Computed values

formula, theory, complexity factor of the electrons by G0W0, "electron mass by G0W0, in the lightest direction [mₑ]", "electron mass by G0W0, in the heaviest direction [mₑ]", assured complexity factor of the electrons by G0W0, assured density-of-states mass of the electrons by G0W0 [mₑ]
beta-lithium metatitanate, G0W0@r2SCAN, 2.5, 1.76, 2.97, 1.3, 2.92